First-principles data

Q: What does PBEsol give for CdHgSTe (space group No. 156)?
A: The unit cell volume (4 atoms) is 118.9 Å³.

Task: estimate the r2SCAN result for BGaP2 (space group No. 160).
Answer: unit-cell volume (hexagonal axes) 189.8 Å³ and number of atoms in the cell 12

Q: What does HISS give for Al2Se2Te (space group No. 71)?
A: The volume of the unit cell (10 atoms) is 235.2 Å³.

Q: What does r²SCAN+D4 give for Li4Ag2PoTe2 (space group P-3m1)?
A: The cell volume V is 219.1 Å³, the number of formula units Z is 1 and the volume per atom is 24.34 Å³.